{"compound": "Rb2K2HgSb2 (rubidium potassium mercury antimonide)", "space_group": "#166", "method": "r²SCAN+rVV10", "1D u_rms(Rb) at 0 K [Å]": 0.063, "1D u_rms(K) at 0 K [Å]": 0.072, "1D u_rms(Hg) at 0 K [Å]": 0.045, "1D u_rms(Sb) at 0 K [Å]": 0.049}
{"compound": "PtCuPS2", "space_group": "#36", "method": "DFT-r2SCAN", "1D u_rms(Cu) at 0 K [Å]": 0.048, "1D u_rms(Pt) at 0 K [Å]": 0.027, "1D u_rms(P) at 0 K [Å]": 0.041, "1D u_rms(S) at 0 K [Å]": 0.045}
{"compound": "AgZnGaF6 (silver zinc gallium fluoride)", "space_group": "#163", "method": "DFT-r2SCAN", "1D u_rms(Ag) at 0 K [Å]": 0.048, "1D u_rms(Zn) at 0 K [Å]": 0.047, "1D u_rms(Ga) at 0 K [Å]": 0.043, "1D u_rms(F) at 0 K [Å]": 0.067}
{"compound": "MnBa2TeSe2", "space_group": "#62", "method": "r²SCAN+rVV10", "1D u_rms(Ba) at 0 K [Å]": 0.041, "1D u_rms(Mn) at 0 K [Å]": 0.049, "1D u_rms(Te) at 0 K [Å]": 0.041, "1D u_rms(Se) at 0 K [Å]": 0.046}
{"compound": "MoSiP3O11", "space_group": "R-3c", "method": "r²SCAN+U", "1D u_rms(Mo) at 0 K [Å]": 0.033, "1D u_rms(Si) at 0 K [Å]": 0.042, "1D u_rms(P) at 0 K [Å]": 0.041, "1D u_rms(O) at 0 K [Å]": 0.059}
{"compound": "maricite-type sodium iron phosphate", "method": "r²SCAN+U", "1D u_rms(Na) at 0 K [Å]": 0.065, "1D u_rms(Fe) at 0 K [Å]": 0.046, "1D u_rms(P) at 0 K [Å]": 0.040, "1D u_rms(O) at 0 K [Å]": 0.059}
{"compound": "Zr5Sn3P (zirconium tin phosphide)", "space_group": "#193", "method": "DFT-r2SCAN", "1D u_rms(Zr) at 0 K [Å]": 0.036, "1D u_rms(Sn) at 0 K [Å]": 0.035, "1D u_rms(P) at 0 K [Å]": 0.046}
{"compound": "BaZn2 intermetallic", "space_group": "#15", "method": "DFT-r2SCAN", "1D u_rms(Ba) at 0 K [Å]": 0.046, "1D u_rms(Zn) at 0 K [Å]": 0.056}
{"compound": "Ba(SCN)Cl·H2O", "space_group": "#62", "method": "r²SCAN+rVV10", "1D u_rms(Cl) at 0 K [Å]": 0.061}
{"compound": "CuFeAlO4 (copper iron aluminum oxide)", "space_group": "#91", "method": "r²SCAN+U", "1D u_rms(Cu) at 0 K [Å]": 0.047, "1D u_rms(Fe) at 0 K [Å]": 0.039, "1D u_rms(Al) at 0 K [Å]": 0.043, "1D u_rms(O) at 0 K [Å]": 0.051}
{"compound": "Zr2NiRuBi2", "space_group": "I-42d", "method": "DFT-r2SCAN", "1D u_rms(Zr) at 0 K [Å]": 0.035, "1D u_rms(Ni) at 0 K [Å]": 0.042, "1D u_rms(Ru) at 0 K [Å]": 0.033, "1D u_rms(Bi) at 0 K [Å]": 0.029}
{"compound": "Y2CoGa8 intermetallic", "space_group": "#123", "method": "DFT-r2SCAN", "1D u_rms(Y) at 0 K [Å]": 0.036, "1D u_rms(Co) at 0 K [Å]": 0.040, "1D u_rms(Ga) at 0 K [Å]": 0.047}
{"compound": "SrMgGe (strontium magnesium germanide)", "space_group": "#62", "method": "DFT-r2SCAN", "1D u_rms(Sr) at 0 K [Å]": 0.045, "1D u_rms(Mg) at 0 K [Å]": 0.061, "1D u_rms(Ge) at 0 K [Å]": 0.045}
{"compound": "Nd3Au3Bi4", "space_group": "I-43d", "method": "r²SCAN+rVV10", "1D u_rms(Nd) at 0 K [Å]": 0.037, "1D u_rms(Au) at 0 K [Å]": 0.036, "1D u_rms(Bi) at 0 K [Å]": 0.033}
{"compound": "YCuSi (yttrium copper silicide)", "space_group": "#194", "method": "DFT-r2SCAN", "1D u_rms(Y) at 0 K [Å]": 0.039, "1D u_rms(Cu) at 0 K [Å]": 0.045, "1D u_rms(Si) at 0 K [Å]": 0.050}
{"compound": "BeIn2Se4 (beryllium indium selenide)", "space_group": "#121", "method": "r²SCAN+rVV10", "1D u_rms(Be) at 0 K [Å]": 0.072, "1D u_rms(In) at 0 K [Å]": 0.041, "1D u_rms(Se) at 0 K [Å]": 0.045}
{"compound": "Ba3NiO4 (barium nickel oxide)", "space_group": "#148", "method": "r²SCAN+U", "1D u_rms(Ba) at 0 K [Å]": 0.038, "1D u_rms(Ni) at 0 K [Å]": 0.045, "1D u_rms(O) at 0 K [Å]": 0.068}
{"compound": "Rb2K2BeAs2 (rubidium potassium beryllium arsenide)", "space_group": "#166", "method": "r²SCAN+rVV10", "1D u_rms(Rb) at 0 K [Å]": 0.058, "1D u_rms(K) at 0 K [Å]": 0.073, "1D u_rms(Be) at 0 K [Å]": 0.077, "1D u_rms(As) at 0 K [Å]": 0.055}
{"compound": "CaCuSb", "space_group": "P63/mmc", "method": "DFT-r2SCAN", "1D u_rms(Ca) at 0 K [Å]": 0.055, "1D u_rms(Cu) at 0 K [Å]": 0.051, "1D u_rms(Sb) at 0 K [Å]": 0.038}
{"compound": "ZrSnO4", "space_group": "I-4m2", "method": "DFT-r2SCAN", "1D u_rms(Zr) at 0 K [Å]": 0.032, "1D u_rms(Sn) at 0 K [Å]": 0.030, "1D u_rms(O) at 0 K [Å]": 0.057}
{"compound": "Y3AlTiS7 (yttrium aluminum titanium sulfide)", "space_group": "#173", "method": "DFT-r2SCAN", "1D u_rms(Y) at 0 K [Å]": 0.042, "1D u_rms(Al) at 0 K [Å]": 0.050, "1D u_rms(Ti) at 0 K [Å]": 0.044, "1D u_rms(S) at 0 K [Å]": 0.051}
{"compound": "β-yttrium disilicate", "space_group": "#12", "method": "DFT-r2SCAN", "1D u_rms(Y) at 0 K [Å]": 0.035, "1D u_rms(Si) at 0 K [Å]": 0.040, "1D u_rms(O) at 0 K [Å]": 0.058}
{"compound": "BaY2PdO5 (barium yttrium palladium oxide)", "space_group": "#127", "method": "DFT-r2SCAN", "1D u_rms(Ba) at 0 K [Å]": 0.037, "1D u_rms(Y) at 0 K [Å]": 0.035, "1D u_rms(Pd) at 0 K [Å]": 0.031, "1D u_rms(O) at 0 K [Å]": 0.060}
{"compound": "lithium orthoniobate", "space_group": "#31", "method": "DFT-r2SCAN", "1D u_rms(Li) at 0 K [Å]": 0.081, "1D u_rms(Nb) at 0 K [Å]": 0.037, "1D u_rms(O) at 0 K [Å]": 0.059}